Simulation summary

Task: estimate the r2SCAN meta-GGA result for tetragonal SrIrBN (P4/nmm, #129).
Answer: states at Fermi level with spin-orbit coupling 0.41 per eV per atom

Task: estimate the r2SCAN meta-GGA result for HfTiZn4 (Pmmm).
Answer: states at Fermi level with spin-orbit coupling 0.65 per eV per atom and cohesive energy with spin-orbit coupling 3.00 eV/atom

Q: What does r²SCAN+rVV10 give for La5Co2Te2 (Cmcm)?
A: The states at Fermi level with spin-orbit coupling is 0.61 per eV per atom.

Task: estimate the r²SCAN+rVV10 result for orthorhombic Sr₄AuN₂ (Cmcm, #63).
Answer: states at Fermi level with spin-orbit coupling 0.40 per eV per atom

Q: What does r2SCAN meta-GGA give for orthorhombic La₂Ag₂Sn (Immm, #71)?
A: The states at Fermi level with spin-orbit coupling is 0.78 per eV per atom.

Q: What does r2SCAN meta-GGA give for trigonal Sr₆Rh₂Au (P3̄1m, #162)?
A: The states at Fermi level with spin-orbit coupling is 0.60 per eV per atom.

Task: estimate the r2SCAN meta-GGA result for Hf8C4N3 (C2/m).
Answer: states at Fermi level with spin-orbit coupling 0.21 per eV per atom and cohesive energy with spin-orbit coupling 7.61 eV/atom

Task: estimate the r2SCAN meta-GGA result for hexagonal Zr₆NiSn₂ (P6̄2m, #189).
Answer: states at Fermi level with spin-orbit coupling 0.82 per eV per atom